compound, symmetry, system, theory, remark, result, lab value
triclinic C14H6Cl2CuN2O8, "P-1, no. 2", -, HSE06, -, calculated electronic band gap 3.56 eV, -
wurtzite AlN, -, complex of a germanium-on-aluminum substitution and the aluminum vacancy (Ge(Al)–V(Al)), r2SCAN, -, (+2/+1) defect level above the top of the valence band -0.34 eV; (+1/0) defect level above the top of the valence band 0.81 eV; (0/-1) defect level above the top of the valence band 1.52 eV; (-1/-2) defect level above the top of the valence band 1.95 eV, -
monoclinic Sn2P2Se6, "P21/c, no. 14", "nitrogen-on-selenium substitution (N(Se)), Wyckoff position 4e (0.29, 0.7, 0.96), at the chemical potential limit most favorable to the defect", r2SCAN+rVV10 with HSE06 band edges, further charges may be stable, defect formation energy E^f for a mid-gap Fermi level 1.73 eV, -
YCd2NpO6, R3, -, r2SCAN+U, -, μ_Np 1.87 Bohr magnetons, -
monoclinic In2UI4Cl2, "C2/m, no. 12", -, r2SCAN+rVV10 shifted to the HSE06 gap, -, calculated onset–gap separation (E_onset − E_gap) 0.15 eV; threshold energy for direct absorption of 10 per micrometer 4.14 eV; direct optical absorption coefficient α at λ = 589 nm 0.00 per μm; maximum theoretical PV efficiency for a 0.5-micrometer-thick absorber (direct absorption only) 7.8 %, -
orthorhombic ordered Al0.5Ga1.5CO, "Fmm2, no. 42", -, r2SCAN, -, mean atomic volume 11.9 A^3/atom, -
cubic Pd3In, "Pm-3m, no. 221", "neutral indium vacancy (V(In)), In-rich regime", r2SCAN, -, unrelaxed formation energy E_f 3.50 eV, -
monoclinic TaMo2O8, "Cm, no. 8", -, r2SCAN+U and HSE06, -, piezoelectric stress coefficient e_33 maximized over crystal orientation 0.81 C m⁻²; maximum d_33 over all directions 11.4 pC/N; max. piezo charge constant d (shear mode) 15.2 pC/N; maximum longitudinal piezoelectric voltage coefficient 132 mV m/N; max. thickness-mode k² 4.2 %; largest thickness-shear coupling k² 6.6 %, -
Al2SiO5, Pnnm, holes, r2SCAN + SOC, -, 600 K Seebeck coefficient when doped to 1e+18 carriers per cubic centimeter 777 uV/K; 600 K Seebeck coefficient when doped to 1e+19 carriers per cubic centimeter 579 uV/K; 600 K Seebeck coefficient when doped to 1e+20 carriers per cubic centimeter 382 uV/K; 600 K Seebeck coefficient when doped to 1e+21 carriers per cubic centimeter 191 uV/K, -
HoV6Sn6, P6/mmm, "(10-10) surface, ending in 2 Sn over 4 V and, on the other side, ending in HoV2Sn2 over 2 Sn", r2SCAN, -, avg. surface energy γ_s 1.61 J/m^2; half the trace of the mean surface stress tensor (tensile positive) 0.6 N/m, -
HfZr2SnO8, P-42m, -, PBEsol, -, static dielectric constant ε_0 35.1, -
distorted 1T-NbTe2, -, "under biaxial strain of -1.5% in the (100) plane, other dimensions fixed", PET-OMat-S (machine-learned potential), -, strain energy 3.592 meV per atom; mean in-plane stress σ_∥ (positive = tensile) -1.499 GPa, -
tetragonal PdS, "P42/mmc, no. 131", -, r2SCAN, -, stiffness matrix element C44 12.95 GPa; ω_max(Γ) of the simulation cell 413.0 cm⁻¹; ν (Hill average) 0.409; polycrystalline P-wave velocity 4.788 km s⁻¹; transverse wave speed c_T in a polycrystalline solid 1.880 km s⁻¹; Debye characteristic temperature from elastic data 238.4 K, -
tetragonal HgP2, "P43212, no. 96", mercury vacancy (V(Hg)), r2SCAN with HSE06 band edges, further charges may be stable, (0/-1) defect level above the top of the valence band 0.03 eV; (0/-1) defect level below the bottom of the conduction band 1.78 eV; (-1/-2) defect level above the top of the valence band 0.19 eV; (-1/-2) defect level below the bottom of the conduction band 1.62 eV, -
La4BiSbS2, P2/m, -, r2SCAN+rVV10, -, CIELAB lightness L* 62; a* value -6; CIE b* -4; CIELAB chroma 7, -
monoclinic Sb2As, "C2/m, no. 12", -, r2SCAN+rVV10, -, formation energy per atom 0.07 eV atom⁻¹, -
glassy La2O3, -, lithium interstitial (Li(i)), HSE06, this method missed its lab check; a learned potential made the glass; only 3 of 6 sites gave a value, "std. dev. over sites, vertical level vs. VBM, 0 → +1 0.35 eV", -
tetragonal Ba4BiSbO, "I4mm, no. 107", -, r2SCAN+rVV10, -, bulk modulus 35 GPa, -
monoclinic La2Y3Pd2, "C2/m, no. 12", "(20-1) surface plane, outermost layer a half layer of La, subsurface La and, on the other side, outermost layer a half layer of La, subsurface Y", r2SCAN, -, avg. surface energy γ_s 0.95 J/m^2; half the trace of the mean surface stress tensor (tensile positive) 0.2 N/m, -
hexagonal ScIr4B, "P6/mmm, no. 191", -, r2SCAN, -, mean atomic volume 14.9 A^3/atom, -
orthorhombic Co2(SeO3)F2, "Pnma, no. 62", "(001) surface plane, outermost layer Se, subsurface 2 O (out of O2F2), 2 F (out of O2F2), O and 4 Co, from the bulk band edges", r2SCAN+U, -, CBM depth below vacuum 3.07 eV, -
tetragonal ordered TiPdAuIn0.5Al0.5, "P-4m2, no. 115", -, r2SCAN, -, imaginary part of the dielectric constant due to interband transitions at 0.5 eV 42; imaginary part of the dielectric constant due to interband transitions at 0.75 eV 39; imaginary part of the dielectric constant due to interband transitions at 1 eV 35; imaginary part of the dielectric constant due to interband transitions at 1.25 eV 24; imaginary part of the dielectric constant due to interband transitions at 1.5 eV 17; imaginary part of the dielectric constant due to interband transitions at 2 eV 12, -
triclinic Rb4OsN3, "P-1, no. 2", -, r2SCAN+rVV10, -, convex hull distance ΔE_hull 0.0 meV per atom; atomisation energy per atom 3.46 eV atom⁻¹; crystallographic density D_x 4.86 g/cc; formation energy with SOC -0.171 eV atom⁻¹, -
monoclinic Sr5Zn5Ga2, "C2/m, no. 12", -, r2SCAN, -, stiffness matrix element C11 45.7 GPa; stiffness matrix element C12 21.5 GPa; stiffness matrix element C13 18.1 GPa; stiffness matrix element C22 64.7 GPa; stiffness matrix element C23 19.9 GPa; stiffness matrix element C33 35.5 GPa, -
LiMn3I8, R-3m, -, r2SCAN+rVV10, "without scattering by electrons or spins; metallic, and in good metals electrons carry most of the heat; the lattice part leaves out scattering by electrons, so may be too high", lattice thermal conductivity along the a axis at 300 K from the Boltzmann transport equation with r2SCAN 1.56 W/m·K; b-axis lattice thermal conductivity at 300 K from the Boltzmann transport equation with r2SCAN 1.56 W/m·K; κ_L along c at 300 K (r2SCAN-BTE) 0.47 W/m·K; r2SCAN-BTE orientationally averaged lattice thermal conductivity at 300 K in the isotopically pure limit 1.20 W/m·K; maximum directional lattice thermal conductivity at 300 K from the Boltzmann transport equation with r2SCAN 1.56 W/m·K, -
monoclinic Rb2YBiSe4, "P2/m, no. 10", T = 300 K, r2SCAN+rVV10, -, phonon thermal conductivity (κ_ph) 1.9 W/m·K; isotopically pure lattice thermal conductivity 2.0 W/m·K; phonon thermal conductivity for a grain size of 100 nm 1.5 W/m·K; thermal diffusivity due to phonons 1.5 mm²/s; C_V/V 1.31 MJ/(m³ K); anharmonic phonon line width in % of frequency (heat-capacity-weighted average) 2.4, -
orthorhombic VIr2Al8, "Immm, no. 71", "silicon-on-aluminum substitution (Si(Al)) (next to 7 Al, 3 Ir and 1 V), substituted fraction x = 1/32", r2SCAN, -, "length of lattice vector a 3.969 Å; b-axis length 7.426 Å; unit-cell parameter c 11.10 Å; doped-site bond distance d_avg, averaged over the 11 nearest neighbours 2.703 Å; volumetric strain based on volume per atom -0.398 %", -
MgAl2O4 spinel, Fd-3m, "gap: HSE06, wavelength: 589, thickness: 500", "r2SCAN with independent particles and HSE06's gap, at long wavelengths", -, index of refraction n(λ → ∞) at the independent-particle level 1.664; independent-particle birefringence Δn in the long-wavelength limit 0.000, "refractive index 1.723 (spinel, at 589 nm, synthetic)"
beta-K2SO4-type Rb2CoCl4, -, -, r2SCAN+U+rVV10, -, electric field gradient V_zz at Co -0.92 ×10²¹ V/m²; EFG asymmetry parameter η at the Co site 0.96; magnitude of e²qQ/h at the Co site 9.31 MHz; position of the highest-frequency peak in the cobalt NQR spectrum 1.80 MHz, -
cubic CaCu4In, "F-43m, no. 216", -1.5% [001] uniaxial strain, PET-OMat-S (machine-learned potential), -, lowest zone-center optical phonon frequency (negative if imaginary) 98.63 cm⁻¹, -
tetragonal CsCd2Zn2As3, "P4mm, no. 99", -, r2SCAN+rVV10, -, mean atomic volume 25.0 A^3/atom, -
tetragonal Pt7ZnGe2, "I4/mmm, no. 139", -, r2SCAN, -, first-neighbor distance r(Pt–Ge) 2.50 Å; smallest platinum–platinum separation d_min 2.78 Å; first-neighbor distance r(Pt–Zn) 2.78 Å, -